Task: estimate the DFT (PBEsol) result for LuYH₄S₄Cl₂ (space group Pm).
Answer: cell volume (12 atoms) 210.6 Å³ and volume per atom 17.55 Å³

Q: What does r2SCAN meta-GGA give for BaLaPd2As2 (space group P-3m1)?
A: The unit-cell volume is 146.0 Å³, the number of formula units Z is 1 and the volume per atom is 24.33 Å³.

Task: estimate the PET-OMat-S (machine-learned potential) result for CrIr2Pd (space group R-3m).
Answer: conventional cell volume (hexagonal axes) 168.6 Å³ and number of formula units Z 3

Task: estimate the r2SCAN meta-GGA result for MnSi (space group Pm-3m).
Answer: unit cell volume (2 atoms) 21.16 Å³